DFT results

| Crystal | Symmetry | Theory | Result |
|---|---|---|---|
| Li₂MnNpS₄ (lithium manganese neptunium sulfide) | P2/m | r²SCAN | nearest neighbours (Mn–S) 2.61 Å; nearest neighbours (Li–S) 2.63 Å; nearest neighbours (Np–S) 2.64 Å |
| Na₂LaNpS₄ (sodium lanthanum neptunium sulfide) | P2/m | r²SCAN | nearest neighbours (Np–S) 2.83 Å; nearest neighbours (La–S) 2.89 Å; nearest neighbours (Na–S) 2.95 Å |
| Y₂ScAg intermetallic | Imm2 | r²SCAN | nearest neighbours (Sc–Ag) 2.85 Å; nearest neighbours (Y–Ag) 3.11 Å |
| LaPt₂Zn₂ intermetallic | P4/mmm | r²SCAN | nearest neighbours (Pt–Zn) 2.56 Å; nearest neighbours (La–Pt) 3.23 Å |